First-principles data

r²SCAN+rVV10 predicts that GeTa2O7 [Pnma] has a total magnetization per formula unit of 0.00 Bohr magnetons.